1. RbCsHOCl (P1, #1), +1.5% biaxial strain in the (001) plane, other dimensions held: PBEsol wavenumber of the lowest-lying optical phonon at the Brillouin zone centre (negative if imaginary) 33.97 cm⁻¹
2. Al3In2P3Sb2 (R3m, #160): PBEsol wavenumber of the lowest-lying optical phonon at the Brillouin zone centre (negative if imaginary) 28.50 cm⁻¹
3. MoNAs (Cmc21, #36): PET-MAD-S 1.6 (machine-learned potential) wavenumber of the lowest-lying optical phonon at the Brillouin zone centre (negative if imaginary) 150.0 cm⁻¹
4. InSiS3 (P-31m, #162), +0.5% biaxial strain in the (0001) plane: rVV10 wavenumber of the lowest-lying optical phonon at the Brillouin zone centre (negative if imaginary) 44.89 cm⁻¹